formula  symmetry  functional  unit cell volume (16 atoms) [Å³]
ZrPd2In5  I4/mmm  GGA-PBEsol  311.5